Task: estimate the r2SCAN result for ScMg3Ni4 (space group P4/mmm, No. 123).
Answer: logarithmic volume derivative of the magnetic moment 4.12 and B 97.1 GPa

Task: estimate the r2SCAN result for Co2Rh5Pt5 (space group C2/m).
Answer: logarithmic volume derivative of the magnetic moment 2.25 and B 244 GPa